Simulation summary

Compound  Space group  System  Functional  Result  expt.
Sc4AgAu3  R-3m  -  DFT (r2SCAN)  average Bader charge of Sc 1.63 e; average Bader charge of Ag -1.10 e; average Bader charge of Au -1.81 e  -
Fe2OsBr8  C2/m  -  hybrid DFT (HSE06)  calculated band gap 1.2 eV  -
RaF4  R-3m  -  DFT (r2SCAN)  calculated minimum direct band gap 2.01 eV; calculated band gap including spin-orbit coupling 1.94 eV  -
galena (lead monosulfide)  Fm-3m  -  the relaxation of a second structure type (r2SCAN)  DFT-calculated energy gap of the sphalerite-type polymorph 0.95 eV  -
Bi3Te2Se2  C2/m  (001) surface  r2SCAN+rVV10  work function Φ 4.1 eV  -
K2AgSbS4  Pnn2  substitutional barium on the potassium site, under growth conditions most conducive to the defect, on the 2a site at (0, 0, 0)  r2SCAN+rVV10 with HSE06 band edges  formation energy in the +1 charge state with the Fermi level at the valence band maximum -0.30 eV  -
SrPtS2O  Cmcm  -  DFT (PBEsol)  lowest ω_opt(Γ) (< 0 if imaginary) -133.6 cm⁻¹  -
PtGeNiSi3  Pm  -  SevenNet-0 (machine-learned potential)  volume 16 Å³ per atom  -
Cd5S3Te2  I-4m2  uniaxial strain ∥ [001]: -0.75%  hybrid DFT (HSE06)  calculated smallest valence-to-conduction band gap at the same k-point 1.351 eV; energy difference ΔE with respect to the unstrained lattice 0.126 meV/atom; longitudinal stress in uniaxial tension (+) or compression (−) -0.183 GPa  -
ZnPt2O5  Cc  -  Boltzmann equation in r2SCAN  coherence fraction κC/(κP + κC) at 300 K from r2SCAN BTE calculations 1.71 %; lattice thermal conductivity anisotropy ratio κ_max/κ_min at 300 K (BTE, r2SCAN) 1.46; lattice contribution to the thermal conductivity along the least conducting axis at 300 K, calculated by solving the BTE with the r²SCAN functional 10.04 W/(m K); r2SCAN BTE mode-averaged phonon linewidth normalized by frequency at 300 K 1.24 %; r²SCAN-calculated mean κph at 300 K 12.3 W/(m K)  -
K6PaO6  R-3  -  DFT (r2SCAN)  mean Bader atomic volume of potassium 20.2 Å^3; mean Bader atomic volume of protactinium 15.8 Å^3; mean Bader atomic volume of oxygen 18.0 Å^3  -
calcium difluoride  Fm-3m  -  DFT (r2SCAN)  position of the strongest infrared absorption band 262 cm⁻¹; intensity of the strongest IR band 824 km/mol; sum of IR intensities 824 km/mol; ωLO,max 475 cm⁻¹  zone-centre LO phonon 463 cm⁻¹ (fluorite, 298 K)